Calculated properties

Compound & Space group & Case & Method & Remark & Result \\
\hline
Zr₀.₇Er₀.₃O₁.₈₅ on a 4H-SiC substrate & - & - & r2SCAN with hybrid band edges & a learned potential made the glass; this method failed a lab check: barrier for electrons; 4f levels left out & conduction-band edge of the insulator above that of the semiconductor 0.434 eV \\
Na4 O5 W1 & P1̄ & - & r2SCAN meta-GGA & - & hole effective mass at 2° from the b axis 10 m₀; hole mass 12° off the a-axis 36 m₀ \\
C2 Ge1 Hf3 & P6₃/mmc & - & r2SCAN meta-GGA & - & Fermi-level DOS projected onto Hf 5d orbitals (per eV per Hf atom) 0.36; Fermi-level DOS projected onto Ge 4s orbitals (per eV per Ge atom) 0.017; Fermi-level DOS projected onto Ge 4p orbitals (per eV per Ge atom) 0.22; Fermi-level DOS projected onto C 2p orbitals (per eV per C atom) 0.063 \\
Bi2 Ca1 O6 & P3̄1m & - & HSE06 hybrid DFT & - & calculated direct gap E_g^dir 2.83 eV \\
B1 Ni2 Pt1 & Cmcm & - & r2SCAN meta-GGA & - & shortest Ni–B distance 2.02 Å; shortest Pt–B distance 2.21 Å \\
Ca1 Fe1 O1 Se1 & Pnma & - & r2SCAN meta-GGA & - & density ρ 4.22 g/cm3; energy above the convex hull of competing phases 45 meV per atom; crystal binding energy relative to isolated atoms 4.86 eV atom⁻¹ \\
Cu2 Lu2 Pb1 S6 Sr1 & Amm2 & +0.75% uniaxial strain along [100] & r2SCAN meta-GGA & - & average electron effective mass 0.65 m₀ \\
La1 O8 Ta2 Y1 & C2 & +2% biaxial strain in the (001) plane, other dimensions held & HSE06@PBE & - & calculated band gap 5.99 eV \\